At the optB88-vdW level, Pb4GeS2Se3 [R-3m] shows a volume of the conventional unit cell (hexagonal axes, 30 atoms) of 849.6 Å³.

At the DFT (r2SCAN) level, V$_{2}$Zn$_{3}$O$_{8}$ [No. 166] shows a volume of the conventional unit cell (hexagonal axes, 39 atoms) of 430.1 Å³ and a volume per atom of 11.03 Å³.

According to DFT-PBE, half-Heusler PbAuLa has a volume of the conventional unit cell of 356.6 Å³, a number of formula units Z of 4 and a volume per atom of 29.72 Å³.

At the r2SCAN+rVV10+SOC level, RuMoZr$_{2}$ [No. 225] shows a volume of the conventional unit cell (Z = 4) of 282.7 Å³.

At the DFT-PBEsol level, AlGaInN$_{3}$ [No. 156] shows a volume of the conventional unit cell of 74.15 Å³, a number of atoms in the cell of 6 and a volume per atom of 12.36 Å³.

At the hybrid DFT (HSE06) level, NbLi$_{2}$F$_{6}$ [No. 162] shows a volume of the conventional unit cell (Z = 1) of 98.33 Å³.

At the DFT (r2SCAN) level, Ga$_{6}$InYN$_{8}$ [No. 12] shows a volume of the conventional unit cell (32 atoms) of 340.8 Å³ and a volume per atom of 10.65 Å³.

At the DFT (r2SCAN) level, Ga$_{2}$PtNi$_{3}$Ca$_{4}$ [No. 8] shows a volume of the conventional unit cell (Z = 2) of 395.2 Å³.

According to DFT (r2SCAN), GaPtNaO$_{4}$ [No. 74] has a volume of the conventional unit cell of 329.3 Å³ and a number of atoms in the cell of 28.

At the DFT (r2SCAN) level, In2AlSbAs2 [P3m1] shows a volume of the conventional unit cell (6 atoms) of 171.9 Å³ and a volume per atom of 28.64 Å³.

At the r2SCAN+rVV10 level, Cu$_{3}$Cs$_{6}$Cl$_{10}$ [No. 69] shows a volume of the conventional unit cell (Z = 4) of 2504 Å³.

According to DFT-PBE, AlInO$_{3}$ [No. 148] has a volume of the conventional unit cell (hexagonal axes, Z = 6) of 326.5 Å³.

According to MS-PBEl, Ga$_{5}$NAs$_{4}$ [No. 119] has a volume of the conventional unit cell of 409.4 Å³ and a number of formula units Z of 2.

According to MEAM (force field), FeNi [No. 12] has a volume of the conventional unit cell (8 atoms) of 92.20 Å³.

According to DFT (r2SCAN), chalcopyrite InCuS$_{2}$ has a volume of the conventional unit cell of 339.4 Å³ and a number of formula units Z of 4.

At the r2SCAN+rVV10 level, C$_{24}$H$_{24}$BN [No. 121] shows a volume of the conventional unit cell of 974.0 Å³ and a number of formula units Z of 2.

According to SevenNet-l3i5 (machine-learned potential), TiZrSr$_{2}$O$_{6}$ [No. 53] has a volume of the conventional unit cell of 267.6 Å³ and a number of formula units Z of 2.

At the MS-B86bl level, YGaSi2 [P4/mmm] shows a volume of the conventional unit cell of 73.36 Å³ and a number of formula units Z of 1.

According to DFT-PBEsol, WZn$_{2}$CaAs$_{4}$ [No. 121] has a volume of the conventional unit cell of 397.8 Å³ and a number of atoms in the cell of 16.

At the r2SCAN+U+rVV10 level, MoHfMnO$_{7}$ [No. 147] shows a volume of the conventional unit cell (Z = 2) of 253.6 Å³.

According to DFT (r2SCAN), PtSiP4 [P21/c] has a volume of the conventional unit cell (Z = 2) of 188.6 Å³.

At the DFT-PBEsol level, CdLi$_{2}$SiSe$_{3}$Te [No. 8] shows a volume of the conventional unit cell of 396.8 Å³ and a number of atoms in the cell of 16.

According to DFT-PBEsol, Al$_{9}$NiRu$_{2}$Ti$_{4}$ [No. 99] has a volume of the conventional unit cell of 233.6 Å³ and a number of atoms in the cell of 16.

According to DFT (r2SCAN), Ru$_{2}$Co$_{2}$Y$_{2}$CaSrSi$_{4}$ [No. 17] has a volume of the conventional unit cell of 487.2 Å³ and a number of formula units Z of 2.

According to DFT (r2SCAN), Nb$_{3}$O$_{5}$ [No. 9] has a volume of the conventional unit cell of 379.5 Å³ and a number of atoms in the cell of 32.

According to HSE06+D3, C14H12N4S2F2 [P-1] has a volume of the conventional unit cell (68 atoms) of 715.4 Å³.

At the r2SCAN+rVV10 level, InPdCa [No. 62] shows a volume of the conventional unit cell of 267.4 Å³ and a number of formula units Z of 4.

At the DFT-PBEsol level, FeMnO2 [C2/m] shows a volume of the conventional unit cell of 79.35 Å³ and a number of formula units Z of 2.

At the DFT-PBEsol level, AlIn$_{2}$PTe$_{3}$ [No. 8] shows a volume of the conventional unit cell of 421.5 Å³ and a number of formula units Z of 2.

According to MACE-MPA-0 (machine-learned potential), RuMn$_{3}$Y$_{2}$Si$_{4}$ [No. 21] has a volume of the conventional unit cell (20 atoms) of 323.6 Å³.

At the LAK level, AlYLaZn [No. 216] shows a volume of the conventional unit cell (Z = 4) of 421.3 Å³.

According to DFT-PBE, Al$_{2}$Ga$_{3}$As$_{2}$Sb$_{3}$ [No. 160] has a volume of the conventional unit cell (hexagonal axes) of 819.4 Å³ and a number of atoms in the cell of 30.